DFT results

compound, symmetry, functional, result
Sr4V3O10, C2/m, PBE+U, unit cell volume 435.2 Å³; number of formula units Z 2; volume per atom 12.80 Å³
La2Cu2In, P4/mbm, DFT (PBE), unit cell volume 246.0 Å³; number of formula units Z 2
Y4Co2Sn5, C2/m, r2SCAN meta-GGA, unit cell volume 518.3 Å³; number of formula units Z 2
TiGe, "P6_3/mmc, #194", PET-MAD-S 1.6 (machine-learned potential), cell volume 71.41 Å³; number of formula units Z 2; volume per atom 17.85 Å³
WMoB4, "Pmmn, #59", r2SCAN meta-GGA, unit cell volume 114.4 Å³; number of formula units Z 2
Pb2P3O10, "Cm, #8", r2SCAN meta-GGA, cell volume (30 atoms) 399.3 Å³
GdCo, "R-3m, #166", r2SCAN meta-GGA, "unit cell volume (hexagonal axes, Z = 6) 279.8 Å³"
Cu5In, P-62m, r2SCAN meta-GGA, cell volume V (6 atoms) 78.14 Å³; volume per atom 13.02 Å³
Co2Cu, "I4/mmm, #139", EAM (force field), unit-cell volume (6 atoms) 68.16 Å³; volume per atom 11.36 Å³
AlGa3P4, "P-43m, #215", PET-OMat-S (machine-learned potential), unit cell volume 167.0 Å³; number of formula units Z 1
In2PO5, "P-1, #2", MACE-MPA-0+D3(BJ) (machine-learned potential), conventional cell volume 204.9 Å³; number of atoms in the cell 16; volume per atom 12.80 Å³
Heusler MnNi2Ge, Fm-3m, CHGNet 0.3.0 (machine-learned potential), unit cell volume 194.2 Å³; number of atoms in the cell 16